Simulation summary

r²SCAN predicts that Ca2La3N4 (C2/m) (wavelength: 633, thickness: 10) has a red–green coordinate a* of 0.00, a b* color value (+ yellow, − blue) of 3, a CIELAB chroma C*ab of 3, a solar absorptivity of a planar surface of 75 %, a visible light transmission (VLT) at 10 nm film thickness of 57 % and a hyperbolic window width ΔE of 0.25 eV.